Simulation summary

- YbFe2 in P63/mmc, No. 194: DFT-r2SCAN total magnetic moment 0.00 μB per formula unit
- Cs2NaScH6 in Fm-3m, No. 225: r2SCAN+rVV10 net moment 0.00 μB/formula unit